Computed values

SnNi6W (P4/mmm) by BEEF-vdW => average volume per atom 12.7 Å³ per atom
Si2CN4(100)/SiO2(100) (P41212) interface by r2SCAN+rVV10 with HSE06 band edges => valence band step from SiO2 to Si2CN4 2.17 eV, conduction band step from SiO2 to Si2CN4 0.387 eV
Co3Si (Pmmn) by r2SCAN => principal component of the electric field gradient at the silicon site 0.48 ×10²¹ V/m², electric field gradient asymmetry η at the silicon nucleus 0.94
Cu–Nb bimetal interface by r2SCAN => excess energy per unit interface area 0.506 J m-2, work of separation W_sep 3.273 J m-2
In3As2Sb (Immm) by r2SCAN => a 4.032 Å, length of lattice vector b 5.851 Å, lattice constant c 12.59 Å, density 6.892 g/cc, average nearest-neighbour interatomic distance 2.823 Å
ZnBeTe2 (I-42d) by HSE06+D3 => heat of formation -0.48 eV atom⁻¹
BaMn3Ti18O38 (P-1) by r2SCAN+U => heat of formation -3.18 eV atom⁻¹
Cu6GaAl (Pmm2) by r2SCAN => average QTAIM atomic volume of Cu 12.8 Å³, average QTAIM atomic volume of Ga 12.7 Å³, average QTAIM atomic volume of Al 7.3 Å³